{"compound": "CaZrTi2O7", "space_group": "C2", "method": "r2SCAN", "hole eff. mass (directional harmonic avg.) [m₀]": 2.183}
{"compound": "ScInS3", "space_group": "Cmc21", "method": "r2SCAN+rVV10", "Sc root mean square displacement (1D RMSD) at 298 K [Å]": 0.102, "In root mean square displacement (1D RMSD) at 298 K [Å]": 0.118, "S root mean square displacement (1D RMSD) at 298 K [Å]": 0.107}
{"compound": "Rb2LiTiF6", "space_group": "Immm", "method": "r2SCAN+U", "effective DOS Nv (T = 300 K) [cm⁻³]": 6.5e+20}
{"compound": "MgRhPd14", "space_group": "Amm2", "method": "r2SCAN with spin–orbit coupling", "magnetization due to electron spin [T]": 0.28}
{"compound": "VSe3", "space_group": "P21/m", "system": "at 300 K", "method": "r2SCAN+rVV10", "median group speed of heat-carrying modes in the direction of best heat conduction [km/s]": 1.8, "median phonon scattering time for heat-carrying modes in the direction of best heat conduction [ps]": 13}
{"compound": "In(SH)Se", "space_group": "Cmc21", "method": "r2SCAN+rVV10 shifted to the HSE06 gap", "calculated offset of the absorption onset above the band gap [eV]": 0.29, "threshold energy for direct absorption of 10 per micrometer [eV]": 3.22, "absorption coefficient at 589 nm from direct transitions [per μm]": 0.00, "limiting efficiency of a 0.5-micrometre-thick solar cell based on the direct absorption spectrum [%]": 12.6}
{"compound": "(100)-oriented Ti2NbPd8 surface", "space_group": "C2/m", "system": "13.2 Å film", "method": "HSE06", "N(E) within ~0.2 eV of EF [states/eV per atom]": 0.481}
{"compound": "Zr6RuAs2", "space_group": "P-62m", "method": "r2SCAN", "shear modulus G [GPa]": 65.7, "elastic modulus (E) [GPa]": 169, "Poisson ratio": 0.28, "mass per unit volume [g/cc]": 7.40, "B [GPa]": 130, "universal anisotropy": 0.11}
{"compound": "NbWO5", "space_group": "C2/c", "system": "neutral V_Nb, Nb-rich", "method": "r2SCAN+U", "remark": "Another defect let the crystal relax to a form that is 6 meV per atom lower, so the crystal is unstable at 0 K", "net magnetic moment change Δμ [μB]": 3}
{"compound": "a-Hf0.55Sc0.25Al0.2O0.71N0.71", "method": "r2SCAN+rVV10", "remark": "a learned potential made the glass", "average Born effective charge of Al [e]": 2.89, "average Born effective charge of Hf [e]": 4.64, "average Born effective charge of N [e]": -3.11, "average Born effective charge of O [e]": -2.59, "average Born effective charge of Sc [e]": 3.67}
{"compound": "β-Ga1.75Al0.25O3/β-Al1.25In0.25Ga0.5O3 heterojunction, strained to β-Al1.25In0.25Ga0.5O3 (−201)", "method": "a dielectric-dependent hybrid with spin–orbit coupling", "conduction band offset Ec(β-Al1.25In0.25Ga0.5O3) − Ec(β-Ga1.75Al0.25O3) [eV]": 0.594, "calculated Eg(β-Ga1.75Al0.25O3) [eV]": 5.339, "calculated Eg(β-Al1.25In0.25Ga0.5O3) [eV]": 6.013}
{"compound": "Ni2FeO4", "space_group": "Fd-3m", "system": "(100) surface, ending in half a plane of Fe over Ni2O4", "method": "r2SCAN", "local moment on the iron atoms nearest the surface [μB]": 3.43, "local moment on the nickel atoms nearest the surface [μB]": 0.95}
{"compound": "(110)-oriented Nb9Ni4Ge surface", "space_group": "I4/mcm", "system": "outermost layer 2 Nb, subsurface Ni, 2 Nb and 2 Nb and, on the other side, outermost layer 2 Nb, subsurface Ni2Ge2", "method": "r2SCAN", "averaged surface energy E_surf [J m⁻²]": 2.47, "mean tensile surface stress τ (in-plane average) [N/m]": 2.7}
{"compound": "monoclinic indium tantalate", "method": "r2SCAN", "specific heat c at T = 300 K [J g⁻¹ K⁻¹]": 0.317}
{"compound": "LaYIn2Se4", "space_group": "P2/m", "method": "r2SCAN+rVV10", "calculated band gap [eV]": 0.88}
{"compound": "Ti2Pd2InBi", "space_group": "I-42d", "method": "r2SCAN", "shear modulus G [GPa]": 42.8, "elastic modulus (E) [GPa]": 115, "Poisson ratio": 0.34, "mass per unit volume [g/cc]": 8.63, "B [GPa]": 118, "universal anisotropy": 0.16}
{"compound": "Ba2SrCa7Zn2", "space_group": "I4mm", "method": "r2SCAN", "lowest ω_opt(Γ) (< 0 if imaginary) [1/cm]": 31.99}
{"compound": "BaNi2Al", "space_group": "P21/m", "method": "r2SCAN", "largest site-resolved magnetic moment [μB]": 0.05, "Js [T]": 0.00, "magnitude of the spin polarisation P at the Fermi energy [%]": 0.00, "energy by which FM order is favored over the best competing order [meV per magnetic atom]": -8}
{"compound": "a-O66.67Zr33.33", "system": "Ni_i", "method": "HSE06", "remark": "this method failed its lab check; a learned potential made the glass", "SD of the (+3/+2) level above EV over sites [eV]": 0.35, "SD of the (+2/+1) level above EV over sites [eV]": 0.22, "SD of the (+1/0) level above EV over sites [eV]": 0.35}
{"compound": "Sc8C3OSe3", "space_group": "R-3m", "method": "r2SCAN", "V/N [Å^3/atom]": 16.6}
{"compound": "Zr6C5", "space_group": "C2/m", "method": "r2SCAN", "second-largest principal plasma energy ħω_p as a fraction of the largest": 0.91, "solar-weighted absorptance of a planar surface [%]": 54, "visible light transmission (VLT) at 10 nm film thickness [%]": 29, "Q_LSP (−ε′/ε″) at 633 nm": 0.00, "reflectivity at 633 nm [%]": 43, "ΔR between polarizations at 633 nm [points]": 3}
{"compound": "scheelite scandium vanadate", "system": "holes", "method": "HSE06 with spin–orbit coupling", "Seebeck coefficient α for a doping density of 1e+18/cm³ at 900 K [μV/K]": 851, "Seebeck coefficient α for a doping density of 1e+19/cm³ at 900 K [μV/K]": 653, "Seebeck coefficient α for a doping density of 1e+20/cm³ at 900 K [μV/K]": 455, "Seebeck coefficient α for a doping density of 1e+21/cm³ at 900 K [μV/K]": 257}
{"compound": "YFeB", "space_group": "P4/nmm", "system": "+3% biaxial strain in the (001) plane", "method": "MS1", "remark": "doubtful", "strain energy [meV atom⁻¹]": 22.01, "average in-plane stress (tensile positive) [GPa]": 1.450}
{"compound": "MgSc2TiO", "space_group": "P4/mmm", "method": "PBEsol", "heat of formation [eV per atom]": -1.20}
{"compound": "zircon-type hafnium orthosilicate", "system": "B_Si–Y_Hf pair", "method": "HSE06", "E_bind ((B_Si-Y_Hf)^{0} from B_Si^{+1} + Y_Hf^{-1}, energy cost of separating the pair) [eV]": 1.17, "E_bind ((B_Si-Y_Hf)^{-1} from B_Si^{0} + Y_Hf^{-1}, energy cost of separating the pair) [eV]": 0.27, "E_bind ((B_Si-Y_Hf)^{-2} from B_Si^{-1} + Y_Hf^{-1}, energy cost of separating the pair) [eV]": -0.19}
{"compound": "MnPo", "space_group": "P4/nmm", "method": "r2SCAN", "total magnetic moment per atom [μB per atom]": 0.00}
{"compound": "Gd3GaO6(110) grown on RbErS2(0001)", "method": "r2SCAN+rVV10", "work of separation (WoS) [J m⁻²]": 0.572, "minimum atom–atom distance between film and substrate [Å]": 2.69, "interfacial dipole energy [eV]": 1.08}
{"compound": "TmRh3C", "space_group": "Pm-3m", "system": "(110) surface, ending in TmRhC over 2 Rh", "method": "r2SCAN", "electron work function [eV]": 3.68}
{"compound": "ScNiP2", "space_group": "P4/nmm", "method": "r2SCAN", "plasma frequency [eV]": 3.30, "root mean square (RMS) electron velocity on the Fermi surface [×10⁵ m/s]": 3.30, "ρ0 × λ [×10⁻¹⁶ Ω m²]": 17.3, "minimum plasma frequency [eV]": 2.08, "maximum plasma frequency [eV]": 3.77, "best-axis ρλ [×10⁻¹⁶ Ω m²]": 13.1}
{"compound": "L12 hafnium trialuminide", "method": "r2SCAN", "K0 [GPa]": 114}
{"compound": "NbMoTe4", "space_group": "Pm", "method": "r2SCAN+rVV10", "worst-axis resistivity scaling figure of merit ρ0 × λ [×10⁻¹⁶ Ω m²]": 401}
{"compound": "CaCdTi2O6", "space_group": "P21/m", "method": "r2SCANh", "V/N [Å^3/atom]": 11.0}